HSE06 + spin-orbit coupling gives BaAs2P [C2/m] a thermopower S (undoped, best-conducting direction, 600 K) of -105 μV K⁻¹, a thermopower S (undoped, best-conducting direction, 900 K) of -148 μV K⁻¹, a Seebeck coefficient S of the undoped material at 600 K along the axis of second-highest conductivity of -448 μV K⁻¹, a Seebeck coefficient S of the undoped material at 900 K along the axis of second-highest conductivity of -326 μV K⁻¹, an intrinsic S at T = 600 K along the principal axis with the smallest σ of 83 μV K⁻¹ and an intrinsic S at T = 900 K along the principal axis with the smallest σ of -48 μV K⁻¹.